With GGA-PBEsol, we obtain for rhombohedral Ca₂Co₃Au in R3̄m, no. 166 ((101̄0) biaxial strain, ε = +2%) a lowest q = 0 optical phonon frequency ν_opt (minus sign if imaginary) of 101.0 cm^-1.

Calculations on monoclinic Ca₂Rh in C2/m, no. 12 with r²SCAN yield an unscreened plasma energy of the conduction electrons of 3.36 eV, a minimum unscreened ħω_p over polarizations of 2.57 eV, a lowest plasmon energy of 9.22 eV, a quasi-static Q_LSPR (−ε_1/ε_2) at 633 nm of 0.18, a fraction of incident sunlight absorbed by an opaque specimen of 46 % and a visible light transmittance of a 10 nm film of 35 %.